Simulation summary

When MoO2 in Fm-3m is calculated with r²SCAN+U, the unit cell volume (12 atoms) is 120.4 Å³ and the volume per atom is 10.03 Å³.

When Mg2Rh3In in No. 65 is calculated with DFT (r2SCAN), the unit cell volume (12 atoms) is 184.0 Å³.

We ran DFT (PBEsol) on MnCoPtNi in No. 47 and found that its unit cell volume (Z = 1) is 47.47 Å³.

When Si3HfCN3 in No. 99 is calculated with DFT (PBEsol), the unit cell volume is 75.03 Å³ and the number of atoms in the cell is 8.